Simulation summary

compound & symmetry & theory & result \\
\hline
Y$_{2}$ThRu & Pnma & r2SCAN & unit-cell volume (16 atoms) 447.7 Å³ \\
RbYMo$_{2}$O$_{6}$ & P4/mmm & PET-OMat-S (machine-learned potential) & volume of the unit cell 132.3 Å³; number of formula units Z 1 \\
B20 RuGe & P213 & SCAN & unit cell volume (8 atoms) 112.7 Å³ \\
Ba$_{2}$TiPbO$_{6}$ & P4mm & PBEsol & unit cell volume (10 atoms) 143.6 Å³ \\
Sr$_{3}$AlO & Pm-3m & vdW-DF3-opt2 & unit cell volume (Z = 1) 135.0 Å³ \\
SrEuHf$_{2}$O$_{6}$ & Cmmm & r2SCAN & cell volume V 273.6 Å³; number of atoms in the cell 20 \\
La$_{3}$AlO$_{6}$ & Cmc2$_{1}$ & r2SCAN & volume of the conventional unit cell 622.0 Å³; number of formula units Z 4 \\
TiW$_{3}$P$_{4}$ & Pm & PBEsol & conventional cell volume (8 atoms) 115.0 Å³ \\
cubic perovskite CaSnO3 & Pm-3m & r2SCAN & unit-cell volume 64.79 Å³; number of formula units Z 1 \\
ordered Hf$_{1.5}$Ti$_{0.5}$Pd & P4mm & r2SCAN & unit cell volume (6 atoms) 110.7 Å³ \\
nickel selenide (NiSe) & Fm-3m & PBE & conventional cell volume (Z = 4) 125.5 Å³ \\
Hg$_{2}$SbBr & P3m1 & MACE-MPA-0 (machine-learned potential) & unit cell volume 129.2 Å³; number of formula units Z 1 \\